DFT results

MnInGaO4 (Imma), temperature: 600 K / r2SCAN+U / lattice thermal conductivity: 8.6 W/(m K) / isotopically pure lattice thermal conductivity: 8.6 W/(m K) / lattice thermal conductivity in 100 nm grains: 4.9 W/(m K) / lattice thermal diffusivity: 2.6 mm²/s / isochoric heat capacity: 3.29 MJ/(m³ K) / heat capacity weighted anharmonic linewidth percent of frequency: 3.6